Calculated properties

Formula; Space group; System; Theory; Entropy at 298.15 K [J/(mol K)]; measured
ordered Sc₀.₅Al₀.₅N; P4/mmm, tetragonal; -; PET-OMAD-S (machine-learned potential); 31.38; -
MoSi2-type HfPd₂; -; -; PBEsol; 121.50; -
AlB2-type TaB₂; -; at a pressure of 9 GPa; PET-OMAD-S (machine-learned potential); 45.51; TaB2 (P6/mmm) at ambient pressure: standard entropy = 44.4 J/(mol K) (298 K)
omega-phase Ti; -; at a pressure of 3 GPa; PET-OMAD-S (machine-learned potential); 29.11; Ti (P63/mmc) at ambient pressure: standard entropy = 30.6 J/(mol K) (298 K)
ordered AlP₀.₅Sb₀.₅; P3m1, trigonal; -; PET-OMAD-S (machine-learned potential); 56.52; -
Zr₂TaC₂N; P3̄m1, trigonal; -; PBEsol; 110.04; -
wurtzite BN; -; -; PBEsol; 6.818; BN (phase not stated): standard entropy = 14.8 J/(mol K) (298 K)
Cd₃SnSe₄; P4/mmm, tetragonal; -; PET-OMAD-S (machine-learned potential); 369.36; -